{"compound": "O5TaV", "space_group": "I4mm, tetragonal", "method": "CHGNet 0.3.0 (machine-learned potential)", "volume of the unit cell [Å³]": 245.7, "number of atoms in the cell": 14}
{"compound": "Ba2O6PuY", "space_group": "I4/m, tetragonal", "method": "r2SCAN+U", "unit-cell volume (20 atoms) [Å³]": 325.6}
{"compound": "FeGaO6Re", "space_group": "P-42_1m, tetragonal", "method": "r2SCAN+rVV10", "unit cell volume [Å³]": 185.0, "number of atoms in the cell": 18}
{"compound": "Y2AlSi2", "space_group": "Immm", "method": "r2SCAN", "cell volume V [Å³]": 203.6, "number of atoms in the cell": 10}
{"compound": "H6MgSn", "space_group": "R-3, rhombohedral", "method": "SevenNet-0 (machine-learned potential)", "conventional cell volume (hexagonal axes, 24 atoms) [Å³]": 284.6, "volume per atom [Å³]": 11.86}
{"compound": "SrPd3B", "space_group": "Imma", "method": "PBEsol", "volume of the conventional unit cell [Å³]": 354.9, "number of formula units Z": 4}
{"compound": "Br5CeCs2", "space_group": "Pnma, orthorhombic", "method": "r2SCAN+U", "unit-cell volume [Å³]": 1247, "number of atoms in the cell": 32, "volume per atom [Å³]": 38.97}
{"compound": "RhCu7Al6", "space_group": "P3m1", "method": "r2SCAN", "conventional cell volume (14 atoms) [Å³]": 186.2, "volume per atom [Å³]": 13.30}
{"compound": "BrMgSbTe2", "space_group": "C2/m, monoclinic", "method": "HSE06", "unit cell volume (Z = 4) [Å³]": 644.5}
{"compound": "F6NbSn", "space_group": "P4_2/nmc, tetragonal", "method": "r2SCAN+rVV10", "unit cell volume [Å³]": 439.7, "number of atoms in the cell": 32}
{"compound": "HgMg2S2Se", "space_group": "R3m, rhombohedral", "method": "vdW-DF3-opt1", "cell volume V (hexagonal axes) [Å³]": 444.3, "number of atoms in the cell": 18}
{"compound": "N3VZr2", "space_group": "P-3m1, trigonal", "method": "PBE", "remark": "doubtful", "conventional cell volume (6 atoms) [Å³]": 66.07, "volume per atom [Å³]": 11.01}